DFT results

Compound; Space group; Method; Result
Sr2NiPtN; P4/mmm; r²SCAN; "E_hull 57 meV atom⁻¹; E_coh per atom 4.43 eV per atom; DOS at E_F 0.33 per eV per atom; unrenormalized Sommerfeld coefficient γ_0 3.90 mJ/(mol K²); mass density 7.36 g/cc; formation energy per atom including spin-orbit coupling -0.656 eV per atom"
B₂FeMo; Amm2, #38; r²SCAN; "E_hull 50 meV atom⁻¹; E_coh per atom 6.01 eV per atom; DOS at E_F 0.40 per eV per atom; unrenormalized Sommerfeld coefficient γ_0 3.76 mJ/(mol K²); mass density 7.68 g/cc"
Ni₆PSc₁₂; Im-3, #204; r²SCAN; "E_hull 70 meV atom⁻¹; E_coh per atom 4.62 eV per atom; DOS at E_F 0.87 per eV per atom; unrenormalized Sommerfeld coefficient γ_0 39.1 mJ/(mol K²); mass density 4.33 g/cc"
Sr₃Te₇Th; Imm2, #44; r2SCAN+rVV10; "E_hull 77 meV atom⁻¹; E_coh per atom 4.15 eV per atom; DOS at E_F 0.27 per eV per atom; unrenormalized Sommerfeld coefficient γ_0 6.9 mJ/(mol K²); mass density 5.93 g/cc; formation energy per atom including spin-orbit coupling -1.446 eV per atom"